First-principles data

Task: estimate the r²SCAN result for the (20-3) surface of La8YSc7O24 in P-1.
Answer: E$_{surf}$ 1.22 J m-2

Task: estimate the r²SCAN result for ThPd$_{2}$Ge$_{2}$ in I4/mmm, no. 139.
Answer: enthalpy of formation -0.84 eV atom⁻¹

Task: estimate the r²SCAN shifted to the HSE06 gap result for Cs$_{3}$SmF$_{6}$ in C2/m, no. 12.
Answer: n$_{∞}$ 1.47, ε$_{inf}$ 2.17, optical constant n at 589 nm 1.48, long-wavelength birefringence 0.002, birefringence (λ = 589 nm) 0.002 and reciprocal dispersive power 81

Task: estimate the r²SCAN result for MnFeAl in Pnma, no. 62.
Answer: mean Bader basin volume V$_{Bader}$ of Mn 13.2 Å3, mean Bader basin volume V$_{Bader}$ of Fe 17.1 Å3 and mean Bader basin volume V$_{Bader}$ of Al 8.7 Å3

Q: What does r²SCAN give for VPd6Au2 in P-62m?
A: The relative change in magnetic moment per unit volumetric strain, (dM/M)/(dV/V) is 2.64 and the modulus of hydrostatic compression is 167 GPa.

Task: estimate the r²SCAN result for Ag$_{3}$IO$_{6}$ in C2/m, no. 12.
Answer: electron m* (∥ b) 1.1 m_e, electron effective mass at 4° from c* 1.1 m_e and electron effective mass m$_{e}$* at 4° from a 13 m_e

Q: What does r²SCAN+rVV10 give for α2-Ti$_{3}$Al(10$\bar{1}$0) on rhombohedral KYS$_{2}$(10$\bar{1}$4)?
A: The shortest distance across the interface is 2.42 Å and the interface dipole potential is 0.918 eV.

Task: estimate the r²SCAN result for ZrNb$_{3}$V$_{8}$ in P3m1, no. 156 (remark: metallic, and in good metals electrons carry most of the heat).
Answer: ratio of bulk modulus to shear modulus 8.52, longitudinal wave velocity 5.48 km s⁻¹, sound velocity v$_{T}$ (shear mode) 1.75 km s⁻¹, average speed of sound 1.99 km s⁻¹, Debye temp. 238 K and minimum lattice contribution to the thermal conductivity 0.81 W m⁻¹ K⁻¹